formula	symmetry	theory	remark	result
magnesium zinc arsenide Mg2ZnAs2	P3m1	harmonic phonons in HSE06 (as a correction to r²SCAN's)	-	phonon entropy at 298 K calculated with the HSE06 hybrid functional 169.5 J/(mol K); heat capacity at 298 K in the harmonic approximation (HSE06) 117.0 J/(mol K); high-to-low edge ratio of the lowest-lying vibrational band gap with the HSE06 hybrid functional (1 for a gapless spectrum) 1.05; HSE06 highest zone-center phonon frequency without the non-analytical correction 303 cm⁻¹; largest imaginary phonon frequency (HSE06, given as negative, 0 if none) 0 cm⁻¹; wavenumber of the lowest-lying q = 0 optical phonon at the HSE06 level (negative for an unstable mode) 94 cm⁻¹
amorphous Al0.72Ta0.28O1.78	-	r²SCAN+rVV10	a learned potential made the glass	vibrational entropy at 300 K 1.90 k_B per atom; ZPE 84.8 meV per atom
TaNb6V	Cmmm	DFT (r2SCAN)	-	energy above hull (E_hull) 48 meV per atom; cohesive energy (E_coh) 6.38 eV/atom; total density of states (TDOS) at EF 1.22 per eV per atom; unrenormalized Sommerfeld coefficient γ0 23.04 mJ/(mol K²); mass per unit volume 9.29 g/cm^3; formation energy with SOC 0.020 eV/atom
Sr2CaBiO6	P21/c	DFT (r2SCAN)	-	energy above hull (E_hull) 76 meV per atom; cohesive energy (E_coh) 4.74 eV/atom; total density of states (TDOS) at EF 0.48 per eV per atom; unrenormalized Sommerfeld coefficient γ0 11.2 mJ/(mol K²); mass per unit volume 5.71 g/cm^3; formation energy with SOC -2.193 eV/atom